DFT results

| Formula | Space group | Theory | E_form [eV/atom] |
|---|---|---|---|
| MgZn5Se6 | P3m1, #156 | r2SCAN | -0.94 |